Crystal, Space group, Method, Result
FLi₂Pt, R3̄m, r2SCAN, cell volume V (hexagonal axes) 130.3 Å³; number of atoms in the cell 12
NiCu2Al, P3m1, PBE, cell volume V 49.66 Å³; number of formula units Z 1
SiTi, P4/mmm, PBEsol, cell volume V 28.07 Å³; number of atoms in the cell 2
Al₃MgSr₂, Cm, MACE-MPA-0 (machine-learned potential), cell volume V 319.5 Å³; number of formula units Z 2
ordered AlP₀.₆As₀.₄, R3m, LDA, "cell volume V (hexagonal axes, 30 atoms) 627.6 Å³"
NbO₃Sr, P4/mbm, PBEsol, cell volume V 128.6 Å³; number of atoms in the cell 10; volume per atom 12.86 Å³
1T-TiSSe, P3m1, rev-vdW-DF2, cell volume V (Z = 1) 60.53 Å³; volume per atom 20.18 Å³
Cu₄Si, I4̄2m, LDA, cell volume V (10 atoms) 125.8 Å³
As₂Au₃Cs₃, R3̄m, r2SCAN+rVV10, cell volume V (hexagonal axes) 775.4 Å³; number of atoms in the cell 24; volume per atom 32.31 Å³
Ca₃I₅InSn, P3m1, optB86b-vdW, cell volume V 390.6 Å³; number of formula units Z 1
BeGeAs2, I-42d, r2SCAN+rVV10, cell volume V (Z = 4) 313.4 Å³
CaMg₂Te₃, C2/m, r2SCAN, cell volume V 339.5 Å³; number of atoms in the cell 12
BC₂Ta, P6₃mc, RPBE, cell volume V 86.34 Å³; number of atoms in the cell 8
α-quartz O₂Si, P3₂21, non-SCC DFTB (tight binding), cell volume V (Z = 3) 110.7 Å³; volume per atom 12.30 Å³
GeSi₂, P3m1, MACE-MPA-0 (machine-learned potential), cell volume V (Z = 2) 127.7 Å³
N₆TiY₅, C2/m, PBEsol, cell volume V 319.4 Å³; number of atoms in the cell 24